{"compound": "TlLaS2", "space_group": "R-3m", "system": "carriers: holes", "method": "PBEsol, with HSE06's band energies", "hole mobility μ_h along the most favorable axis, calculated with full matrix elements [cm²/Vs]": 85, "in-plane hole mobility (ab plane of a tetragonal, trigonal or hexagonal crystal) [cm²/Vs]": 62, "μ_p ∥ c (uniaxial crystal) [cm²/Vs]": 85, "hole mobility weighted by the density-of-states effective mass to the power 3/2 [cm²/Vs]": 18, "hole transport relaxation time τ_h [fs]": 16, "thermopower magnitude at a hole density of 10¹⁸ cm⁻³ from the same model [μV K⁻¹]": 350}